## LaMgPd5P2 (P4/mmm)
r²SCAN results
formation energy: -0.9 eV per atom

## RhBi2 (P21/c), (100) surface
r²SCAN results
surface energy: 0.8 J/m²

## Ti3Rh2 (I4/mmm)
r²SCAN results
bulk modulus: 182 GPa

## GeS2 (Fdd2), bromine dopant on a sulfur site (Br_{S}) (site 1 of 3), substituted fraction x = 1/24
r²SCAN results
net spin moment of the cell: 1 μB
largest spin moment on one atom: 0.221 μB

## Ba2LaAlS5 (Cmc2_1)
r²SCAN+rVV10 results
formation energy: -2.2 eV per atom

## C5H12N2S (P2_1/c), at 0.5 GPa
HSEsol results
calculated band gap: 5.0 eV

## In5NP3As (R3m)
GGA-PBEsol results
shear modulus (Hill average): 29.01 GPa
Young's modulus (Hill average): 76.35 GPa
elastic constant C11: 110.1 GPa
elastic constant C12: 49.59 GPa
elastic constant C13: 42.89 GPa
elastic constant C33: 133.1 GPa

## Sc4In3N7 (R3m), -4.5% strain along the [0001] axis, no transverse cell relaxation
r²SCAN results
uniaxial stress, positive in tension: -18.86 GPa